Simulation summary

Calculations on LiTlBr4 (I-4) with r²SCAN+rVV10 yield an average Bader volume of Li of 3.8 Å3, an average Bader volume of Tl of 24.4 Å3 and an average Bader volume of Br of 39.9 Å3.